Calculated properties

Calculations on MoW2S4Se2 (P-3m1) with PBEsol+DMFT yield a Sommerfeld constant of 8.541 mJ/(mol K²).

Calculations on W3MoN4 (P3m1) with PBEsol+DMFT yield a Sommerfeld constant of 12.304 mJ/(mol K²).